Simulation summary

At the DFT (r2SCAN) level, rhombohedral HfTi$_4$Ta$_3$N$_8$ (space group R-3m, rhombohedral) shows a 450 nm reflectance of 71 %, a 550 nm reflectance of 87 %, a 633 nm reflectance of 91 % and a 650 nm reflectance of 91 %.